Calculated properties

crystal; space group; method; conduction-band effective mass [m0]
Ba2O8IBr3; C2; SOGGA; 0.68